Computed values

RuCuSn4 (space group I4/mcm) by r2SCAN → bare conduction-electron plasma energy Ep 3.78 eV, minimum Drude plasma frequency over polarization directions 3.55 eV, first (lowest) plasmon energy 14.35 eV, fraction of incident sunlight absorbed by an opaque specimen 45 %, VLT (10 nm film) 14 %, width of the hyperbolic frequency range 0.00 eV